| crystal | space group | functional | remark | result |
|---|---|---|---|---|
| AcPS | Pnma | r2SCAN+rVV10 | - | cell volume (24 atoms) 607.9 Å³; volume per atom 25.33 Å³ |
| Li2AuGe | F-43m | PET-MAD-S 1.6 (machine-learned potential) | - | cell volume 235.5 Å³; number of formula units Z 4 |
| SiH3I | Cmc21 | r2SCAN+D4 | - | cell volume (Z = 4) 405.4 Å³ |
| C12H7CeN2O7 | Cc | r2SCAN+rVV10 | - | cell volume (Z = 4) 1163 Å³ |
| Sc2CoSi2 | C2/m | r2SCAN meta-GGA | - | cell volume 321.0 Å³; number of formula units Z 4; volume per atom 16.05 Å³ |
| Zr5NiPt2 | P-4m2 | r2SCAN meta-GGA | - | cell volume 149.9 Å³; number of formula units Z 1 |
| cubic WO3 | - | PET-MAD-S 1.6 (machine-learned potential) | - | cell volume 54.67 Å³; number of formula units Z 1 |
| W4AuSnC2 | P-6m2 | rVV10 | - | cell volume 119.7 Å³; number of atoms in the cell 8; volume per atom 14.96 Å³ |
| NaTlCl4 | I4_1/a | r2SCAN meta-GGA | - | cell volume (Z = 4) 638.2 Å³; volume per atom 26.59 Å³ |
| FeCoNi2B2 | Fmm2 | DFT (PBE) | - | cell volume (24 atoms) 213.4 Å³; volume per atom 8.892 Å³ |
| Ga5PAs2Sb2 | Cm | DFT (PBEsol) | - | cell volume 485.7 Å³; number of formula units Z 2 |
| TiTe2 | Fd-3m | DFT-LDA | - | cell volume (48 atoms) 1213 Å³ |
| CaMgPH | P4/nmm | HSE06 hybrid DFT | - | cell volume (8 atoms) 139.8 Å³ |
| Cd2SeTe | P-4m2 | bond-order (force field) | - | cell volume (4 atoms) 122.5 Å³; volume per atom 30.63 Å³ |
| UB12 | Fm-3m | DFT (PBEsol) | - | cell volume (Z = 4) 406.6 Å³ |
| Ca2BN2(N3) | C2/m | HSE06 hybrid DFT | - | cell volume 249.0 Å³; number of formula units Z 2 |
| FeS2 | C2/m | r2SCAN meta-GGA | - | cell volume (18 atoms) 250.7 Å³ |
| YCr2Si2 | I4/mmm | PET-OMat-S (machine-learned potential) | - | cell volume (Z = 2) 161.0 Å³; volume per atom 16.10 Å³ |
| Zr4Se5S3 | Pm | HSE06+D3(BJ) | - | cell volume 279.4 Å³; number of formula units Z 1; volume per atom 23.29 Å³ |
| K2MnF5 | P4/mmm | CHGNet 0.3.0 (machine-learned potential) | not the ground state | cell volume 147.6 Å³; number of formula units Z 1 |
| ScTaO4 | I-4m2 | DFT-LDA | - | cell volume (12 atoms) 152.0 Å³ |
| KVTeO6 | Ima2 | r2SCAN+U | - | cell volume 522.7 Å³; number of atoms in the cell 36 |
| K2H6GeO6 | R-3 | SevenNet-l3i5 (machine-learned potential) | - | cell volume (hexagonal axes, Z = 3) 458.7 Å³; volume per atom 10.19 Å³ |
| Sn2GeSi5 | Imm2 | HSE06 hybrid DFT | - | cell volume 762.7 Å³; number of formula units Z 4 |
| Tl3NpCl6 | P2_1/c | r2SCAN+rVV10 | - | cell volume (20 atoms) 628.4 Å³ |
| Pt5Cu2Sn | Pbam | r2SCAN meta-GGA | - | cell volume (16 atoms) 240.0 Å³; volume per atom 15.00 Å³ |
| ZrFePt2 | C2/m | HISS | doubtful | cell volume (8 atoms) 127.6 Å³ |
| TaV5N10 | Cm | MACE-MPA-0 (machine-learned potential) | - | cell volume 351.0 Å³; number of atoms in the cell 32 |
| Hf7Al3B20 | P6/mmm | DFT (PBEsol) | - | cell volume (Z = 1) 281.7 Å³ |
| Mn3FeGe2 | Amm2 | r2SCAN+rVV10 | - | cell volume 164.4 Å³; number of atoms in the cell 12; volume per atom 13.70 Å³ |
| AgAuSe | Fddd | PBE+D3(BJ) | - | cell volume 1074 Å³; number of atoms in the cell 48; volume per atom 22.37 Å³ |
| Li4CaBi2 | R-3m | DFT (PBEsol) | - | cell volume (hexagonal axes) 473.1 Å³; number of formula units Z 3 |